formula, symmetry, method, result
Zr4SnSbN2, P-6m2, DFT (r2SCAN), resistivity times mean free path along worst axis 30.6 ×10⁻¹⁶ Ω m²
BaPdCr2O8, P-3, DFT (r2SCAN), field gradient Vzz (Ba) -7.71 ×10²¹ V/m²; field gradient's asymmetry (Ba) 0.00; quadrupole coupling size (Ba) 44.0 MHz; highest NQR line (Ba) 22.0 MHz; field gradient Vzz (Cr) 2.30 ×10²¹ V/m²; field gradient's asymmetry (Cr) 0.00